Computed values

Compound; Symmetry; System; Theory; Remark; Result
MgAl2O4 spinel; Fd-3m; ion: Cu, by: interstitial, directions: 1; r²SCAN (on a learned potential's structures, which DFT didn't relax again where its forces were small, with any size correction from that potential's own relaxations); -; Em (Cu_i, lowest-barrier path) 0.18 eV
KAuO2 (potassium gold oxide); Cmcm, no. 63; -; r²SCAN; -; E_form -0.9 eV/atom
ordered CaGa0.5Al1.5O4; Pm, no. 6; -; r²SCAN+U ΔSCF, scaled to measurement; -; predicted lowest Ce³⁺ 4f → 5d excitation energy 3.22 eV
film of tetragonal Sn(100) on cubic GaN(110); -; -; r²SCAN+rVV10 with HSE06 band edges; this method failed a lab check: a barrier's change between two metals on one substrate; "n-type SBH 0.819 eV; p-type SBH 2.18 eV"
BaHOBr; Pnma, no. 62; (010) facet, film 10.8 angstroms in thickness; HLE17; -; E_vac − E_VBM 7.1 eV
SiSeS; C2/m, no. 12; N at the Se position, under the most favorable growth conditions for the defect; r²SCAN+rVV10 with HSE06 band edges; further charges may be stable; "energy of formation for net charge 0 with the electron chemical potential at the VBM 2.43 eV; energy of formation for net charge -1 with the electron chemical potential at the VBM 3.85 eV"
ordered Ag3AuTe1.5Se0.5; R3, no. 146; -; HSE; -; E_form -0.2 eV/atom
K3Sr2PaO6 (potassium strontium protactinium oxide); C2/m, no. 12; -; r²SCAN; -; CBM effective mass 16.00 m₀
CaRu2P2 (calcium ruthenium phosphide); I4/mmm, no. 139; -; PET-OMat-S (machine-learned potential); -; E_form -0.9 eV/atom
TaNi5 intermetallic; P-62m, no. 189; -; WC; -; computed electronic band gap 0.0 eV
W3TeSe8; R-3m; -; r²SCAN+rVV10; -; computed electronic band gap 0.0 eV
TlAg6F12 (thallium silver fluoride); R-3, no. 148; -; r²SCAN; -; "Pugh's ratio B/G 5.33; longitudinal sound velocity 3.62 km s⁻¹; shear wave velocity 1.40 km s⁻¹; average sound velocity 1.59 km s⁻¹; θ_Debye 191 K; glass limit of κ_lat 0.58 W m-1 K-1"
Co5Si; Pmmn; (120) surface; r²SCAN; -; surface energy per unit area 2.2 J m-2
MgCo2Mn2O8 (magnesium cobalt manganese oxide); Imm2, no. 44; -; r²SCAN+U and HSE06; -; "effective e33 along the optimum direction 0.33 C/m²; maximum longitudinal piezoelectric coefficient d33* 1.8 pC/N; largest piezoelectric shear constant d 3.4 pC/N; magnitude of dh 0.2 pC/N; piezoelectric voltage constant g33 maximized over crystal orientation 21.1 mV m/N; maximum thickness-mode electromechanical coupling coefficient k_t² 0.4 %"
La2Rh3CuSi4 (lanthanum rhodium copper silicide); P-4m2, no. 115; -; r²SCAN; -; "CIELAB lightness L* 75; a* value 3; color parameter b* 11; C* 11"
MgRh2Ga4 intermetallic; P42/mnm, no. 136; -; r²SCAN; -; maximum ρλ over the transport axes 19.2 ×10⁻¹⁶ Ω m²
Ce(001)/FeB-type TiB(210); -; -; r²SCAN+rVV10; -; "work of interfacial separation per unit area 3.11 J m-2; Wad (capped at 2γ_metal) 2.92 J m-2; contact angle 0 °; separation between the metal and substrate slabs 2.19 Å"
HfTaAg intermetallic; P4/nmm, no. 129; -; r²SCAN; -; lowest zone-center optical phonon frequency (negative if imaginary) 74.81 cm^-1
Ge19Te74S7 glass (at.%); -; -; r²SCAN+rVV10; a learned potential made the glass; ρ 5.24 g/cc
TiVSb (titanium vanadium antimonide); I4/mmm, no. 139; -; r²SCAN; -; "σ_abs/V for a small spherical nanoparticle in water at λ = 400–700 nm 16 μm²/μm³; σ_abs/V for a small spherical nanoparticle in water at λ = 700–1350 nm 5.3 μm²/μm³"
WCl4; P-1; -; r²SCAN+U+rVV10; -; energy separation to the next valence band of the same spin 0.14 eV
ordered Zr0.5Ti0.5Co; Fm-3m, no. 225; -; r²SCAN; -; magnetization M 0.5 μ_B/atom
hexagonal Al5C3N(0001) on a cubic InP(110) substrate; -; -; r²SCAN+rVV10 with HSE06 band edges; -; "valence band offset of the film with respect to the substrate 0.0139 eV; conduction band offset of the film with respect to the substrate 0.933 eV"
interface of In0.3125Ga0.6875P with Zn0.875Mg0.125Se on a (110) In0.3125Ga0.6875P substrate; -; -; HSE06 + SOC; this method failed a lab check: barrier for electrons; conduction band offset of the second layer with respect to the first layer -0.206 eV
C20H14ClN; P-1, no. 2; -; r²SCAN+rVV10; -; "44 component of the elastic stiffness tensor in Voigt notation 2.8 GPa; 55 component of the elastic stiffness tensor in Voigt notation 3.8 GPa; 66 component of the elastic stiffness tensor in Voigt notation 8.4 GPa; 14 component of the elastic stiffness tensor in Voigt notation -0.2 GPa; 15 component of the elastic stiffness tensor in Voigt notation -0.5 GPa; 16 component of the elastic stiffness tensor in Voigt notation 1.6 GPa"
Fm-3m Al(100) on Pm-3m PbTiO3(100); -; -; r²SCAN+rVV10; -; "shortest interatomic distance across the interface 1.89 Å; interfacial dipole 0.496 eV"
CdI2-type HfS2; -; electrons as charge carriers; r²SCAN + SOC; The undoped crystal's own electrons and holes change the coefficient by 10 μV/K or more up to 10¹⁸ per cm³ at 900 K, and the second set's often at heavier doping and lower temperature too. Those values hang on the gap, and on giving electrons and holes the same relaxation time. r2SCAN usually makes a gap too narrow. HSE06 gives these bands a gap of 1.84 eV; "Seebeck coefficient (1e+18 cm⁻³ doping, 300 K) -602 μV/K; Seebeck coefficient (1e+19 cm⁻³ doping, 300 K) -405 μV/K; Seebeck coefficient (1e+20 cm⁻³ doping, 300 K) -218 μV/K; Seebeck coefficient (1e+21 cm⁻³ doping, 300 K) -84 μV/K"
RaGaSi5 (radium gallium silicide); Pnma, no. 62; -; r²SCAN; -; E_form -0.1 eV/atom
Fe5Ni2 intermetallic; C2/m, no. 12; -; DFT-LDA; -; magnetization M 1.9 μ_B/atom
Cr2RhPt intermetallic; I-4m2, no. 119; -; r²SCAN; -; "density of states at the Fermi energy including spin-orbit interaction 1.02 per eV per atom; cohesive energy with SOC 4.54 eV/atom"
CsSbSe2; P21/c, no. 14; -; RPBE; -; E_form -0.7 eV/atom
Sc3Te3Se; I4132; -; r²SCAN+rVV10; -; "NN Sc–Se separation 2.80 Å; NN Sc–Te separation 2.88 Å"